We ran DFT-r2SCAN on Y3PtGe2 in Pnma and found that its E above hull is 39 meV atom⁻¹, its atomization energy per atom is 5.39 eV per atom, its density is 7.16 g cm⁻³ and its formation energy E_f calculated with spin–orbit coupling (SOC) is -1.087 eV per atom. We ran RPA@r2SCAN on Li3YP2 in P-3m1 and found that its heat of formation is -1.16 eV per atom. When Mn5SnO8 in I-4m2 is calculated with r2SCAN+U, the theoretical electronic band gap Eg with SOC included is 0.00 eV. We ran DFT-HSE06 on aluminum-site magnesium in aluminum tetraoxycarbide in Cmc2_1 (Wyckoff position 4a (0, 0.06, 0)) (remark: further charges may be stable) and found that its E(0/1+) - E_VBM is 0.21 eV, its E_CBM - E(0/1+) is 4.98 eV, its E(1-/0) - E_VBM is 2.05 eV and its E_CBM - E(1-/0) is 3.14 eV. When Nd2TiO5 in Pnma is calculated with DFT-r2SCAN, the C44 is 80.9 GPa, the C55 is 55.9 GPa and the C66 is 68.6 GPa. We ran OFR2 on NiAl4 in I4/m ((001) in-plane biaxial strain of -2.4%) and found that its D(E) averaged from about 0.2 eV below to about 0.2 eV above EF is 0.418 states/eV per atom. We ran DFT-r2SCAN on the (100) face of Mg3Au2Sn in P4/mmm (outermost layer 3 Mg, subsurface Au2Sn) and found that its vacuum work function is 3.20 eV. When Ba2LaSbO6 in C2/m is calculated with DFT-r2SCAN, the high-frequency dielectric constant is 4.01, the ionic part of the relative permittivity is 17.9, the refractive index n is 2.00, the birefringence is 0.020, the electronic zero-frequency reflectivity R(0) is 0.112 and the electronic polarizability is 19.3 Å³ per formula unit. We ran r2SCAN+U on Ca3YMn3O3(BO3)4 in Pm and found that its heat of formation is -2.88 eV per atom. We ran r2SCAN+rVV10 on CsRbNbCl6 in P-31c and found that its heat of formation is -1.93 eV per atom. When MgNi4O8 in R-3m (gap: HSE06, wavelength: 589, thickness: 200) is calculated with r2SCAN+U with independent particles and HSE06's gap, where absorption reaches 1 per μm (remark: 0.57 eV above the gap), the optical absorption edge taken at α = 1 μm⁻¹ is 2.51 eV. We ran r2SCAN+U on RbBaMnO4 in Pnma and found that its effective density of states in the valence band at room temperature is 1.6e+20 cm^-3, its separation of the two highest valence bands in the VBM spin channel is 0.00 eV and its energy distance to the opposite-spin VBM is 1.25 eV. When ZrH2Po in R3m is calculated with DFT-r2SCAN, the electron effective mass mn* (density of states) is 1.3 m_0, the conduction band effective density of states Nc at room temperature is 3.5e+19 cm^-3, the energy of the next conduction band above the lowest one is 0.83 eV, the hole effective mass mh* is 0.27 m_0, the effective hole mass for density of states calculations is 1.4 m_0 and the effective density of states in the valence band at room temperature is 4.2e+19 cm^-3. We ran PBEsol+U on SrCuO6I in P312 and found that its highest spin moment of any atom is 0.905 μB. When the (100) surface of Mg2CdTeSe2 in Cmc21 (ending in CdTe over MgSe, from the bulk band edges) is calculated with r2SCAN+rVV10, the E_vac − E_CBM is 3.86 eV. When actinium-site zirconium in Ac3Si2S8I in C2/c (on the 8f position with (x, y, z) = (0.2, 0.38, 0.68)) is calculated with DFT-HSE06, the E(0/1+) - E_VBM is 1.98 eV, the E_CBM - E(0/1+) is 2.03 eV, the E(1-/0) - E_VBM is 3.16 eV and the E_CBM - E(1-/0) is 0.84 eV.